Computed values

1. Ba3NS (C2/m): HSE06 total spin moment 0.00 μB/formula unit
2. WSeS (P-3m1): HSE06+D3 total spin moment 0.00 μB/formula unit
3. Be4Te3Se (I-42m): r²SCAN+rVV10 total spin moment 0.00 μB/formula unit
4. Cs2NaAlP2 (Ibam): rev-vdW-DF2 total spin moment 0.00 μB/formula unit
5. Mn2NiAuSb2 (R3m): PBEsol total spin moment 8.89 μB/formula unit
6. CaPdBi (Pnma): r²SCAN total spin moment 0.00 μB/formula unit
7. Tl3TaS4 (R3c): r²SCAN total spin moment 0.00 μB/formula unit
8. eitelite Na2Mg(CO3)2: rev-vdW-DF2 total spin moment 0.00 μB/formula unit